Computed values

anti-Ruddlesden-Popper Sr4Sb2O (I4/mmm) by MACE-MPA-0 (machine-learned potential) → unit cell volume 433.5 Å³, number of formula units Z 2
BiBrSSr4Te (I-4m2, No. 119) by r2SCAN+SOC → cell volume V 556.3 Å³, number of formula units Z 2
Mo3Ta2W (Cmm2, No. 35) by DFT-PBEsol → volume of the conventional unit cell (12 atoms) 193.1 Å³
Li2DyIn (Fm-3m) by DFT-PBE → unit cell volume 338.9 Å³, number of formula units Z 4